Simulation summary

With DFT (r2SCAN), we obtain for Ta2VCr3 [No. 166] (remark: metallic, and in good metals electrons carry most of the heat) a ratio of bulk modulus to shear modulus of 2.50, a longitudinal speed of sound of 5.81 km s⁻¹, a transverse elastic wave velocity vt of 2.97 km s⁻¹, a Debye-averaged speed of sound of 3.32 km s⁻¹, a θD of 411 K and a minimum lattice thermal conductivity κ_min of 1.1 W/m·K.

Calculations on Ba11Cd6Sb12 [No. 12] with r2SCAN+rVV10 yield a ratio of bulk modulus to shear modulus of 1.53, a longitudinal speed of sound of 3.35 km s⁻¹, a transverse elastic wave velocity vt of 1.98 km s⁻¹, a Debye-averaged speed of sound of 2.20 km s⁻¹, a θD of 198 K and a minimum lattice thermal conductivity κ_min of 0.37 W/m·K.